Computed values

AMSET (on r²SCAN's bands) run on stannite CdCu2SiTe4 (I-42m) finished: electron drift mobility in the PV cell = 529.1 cm² V⁻¹ s⁻¹, hole mobility (μh) of the cell's absorber = 164.5 cm² V⁻¹ s⁻¹
AMSET (on r²SCAN's bands) run on Te2S6 (P21/c), light: 450, lifetime: 1, gap: HSE06, bands: semilocal finished: electron drift mobility in the PV cell = 13.1 cm² V⁻¹ s⁻¹, hole mobility (μh) of the cell's absorber = 5.5 cm² V⁻¹ s⁻¹